1. F6 Li1 Rb1 Zr1 (space group P312): G0W0+BSE binding energy of the lowest direct exciton 3.890 eV, energy of the lowest bright exciton 7.901 eV, refractive index at 589 nm with excitons 1.445
2. O6 Ru1 Sr2 Ta1 (space group C2/m): r2SCAN meta-GGA nearest neighbours (Ta–O) 1.98 Å, nearest neighbours (Ru–O) 2.02 Å, nearest neighbours (Sr–O) 2.58 Å
3. Be1 N3 Sr1 U1 (space group P2_1/m): r2SCAN meta-GGA energy above hull 35 meV/atom, cohesive energy 5.64 eV/atom, density 7.19 g/cm³, formation energy with spin-orbit coupling -1.424 eV/atom
4. C34H32N4O8Zn2 (space group P-1): r2SCAN+rVV10 bulk over shear modulus 2.13, longitudinal sound speed 3.94 km/s, transverse sound speed 2.11 km/s, mean sound speed 2.36 km/s, Debye temperature 336 K, minimum lattice thermal conductivity 1.0 W/(m K)
5. Cd1 P4 Si2 Zn1 (space group I-4): r2SCAN meta-GGA field gradient Vzz (Cd) 3.38 ×10²¹ V/m², field gradient's asymmetry (Cd) 0.00, field gradient Vzz (Zn) 2.62 ×10²¹ V/m², field gradient's asymmetry (Zn) 0.00, quadrupole coupling size (Zn) 7.74 MHz, highest NQR line (Zn) 2.32 MHz
6. BaSrMgAs2 (space group Cmc21): r2SCAN+rVV10 highest phonon frequency 287 cm-1, highest longitudinal phonon frequency at gamma 287 cm-1, mean phonon frequency 137 cm-1, Debye temperature of the mean phonon frequency 262 K, widest phonon gap 24 cm-1, zero point energy 25.4 meV/atom
7. Re1 S1 Se5 W2 (space group Cm), ε_biax = -1.5% in the (001) plane: rev-vdW-DF2 volume 19.6 Å³ per atom
8. Au1 Hf2 In1 (space group P4/mmm): r2SCAN meta-GGA states at the Fermi level 0.65 per eV per atom